Q: What does HSE06 give for rhombohedral NaAg2CeBr6 in R3?
A: The calculated bandgap is 3.54 eV.

Task: estimate the r2SCAN result for tetragonal FeCoGa(101) surface in I4mm (Fe termination above Ga).
Answer: work function Φ 4.12 eV

Task: estimate the LDA result for AuInTeSe in P1 (remark: doubtful).
Answer: average electron effective mass 0.44 m₀

Q: What does r2SCAN+DMFT at 600 K with a fixed double counting give for tetragonal BaNi8As4 in I4/m?
A: The magnetic-ion character at the poorer band edge in DMFT, set to 0 if gapless or if a wide band determines the gap is 0.00 %.

Q: What does r2SCAN give for trigonal silver indium molybdate in P-3m1?
A: The average electron effective mass is 3.00 m₀.

Task: estimate the r2SCAN result for cubic RuPd15Be16 in Fm-3m.
Answer: mass per unit volume 8.64 g/cm^3, energy relative to competing phases -8 meV per atom, cohesive energy per atom 4.60 eV atom⁻¹ and total density of states (TDOS) at E_F 0.22 per eV per atom

Task: estimate the SevenNet-0 (machine-learned potential) result for orthorhombic HfCo5 in Cmmm.
Answer: lowest zone-center optical phonon frequency (negative if imaginary) 96.26 cm-1

Task: estimate the r2SCAN with HSE06 band edges result for O_i in tetragonal scandium tellurate in P4_2/mnm (at the chemical potential limit most favorable to the defect) (remark: further charges may be stable).
Answer: defect formation energy of the 0 charge state for E_F at the valence band edge 2.92 eV, defect formation energy of the -1 charge state for E_F at the valence band edge 5.67 eV and defect formation energy of the -2 charge state for E_F at the valence band edge 7.88 eV

Task: estimate the r2SCAN+U result for triclinic ScCrV2O6 in P1.
Answer: average volume per atom 10.4 Å3/atom

Q: What does r2SCAN give for CrRhAs2 in Pmn21?
A: The chromium 3d density of states at the Fermi energy per eV per chromium atom is 0.52, the rhodium 4d density of states at the Fermi energy per eV per rhodium atom is 0.48, the arsenic 4s density of states at the Fermi energy per eV per arsenic atom is 0.045 and the arsenic 4p density of states at the Fermi energy per eV per arsenic atom is 0.18.

Q: What does r2SCAN's bands fitted to HSE06's (with spin-orbit coupling) give for monoclinic GaPON2 in P2_1 (temperature: 300, bands: hse06, carriers: electrons, doping: 19)?
A: The bandgap of the input band structure (HSE06 with SOC) is 5.65 eV.

Q: What does HSE06+BSE give for the (010) surface of LaCuO3 in Pbcm (6.3 Å film) (remark: doubtful)?
A: The electron–hole binding energy of the lowest direct excitonic state is 1.469 eV and the optical gap (lowest bright exciton) is 1.329 eV.